According to RPBE, the (110) surface of Bi2Hf3Ru8Sc3 (Pm-3m) (remark: on the ScHfRu2 side of (110), nearest to Ru) has an activation barrier Ea for dissociating gaseous N2 on the surface, calculated with the RPBE functional of 0.10 eV.